Rh4GaGe3 in R3 (start: PBEsol) was studied in G0W0@PBEsol, where its lifetime of electrons at 2 eV by G0W0 from PBEsol equals 7.6 fs, its inelastic mean free path of electrons at 2 eV by G0W0 from PBEsol equals 2.47 nm, its lifetime of holes at 2 eV by G0W0 from PBEsol equals 4.0 fs, its inelastic mean free path of holes at 2 eV by G0W0 from PBEsol equals 0.7 nm and its inelastic mean free path of electrons at 5 eV by G0W0 from PBEsol equals 1.4 nm.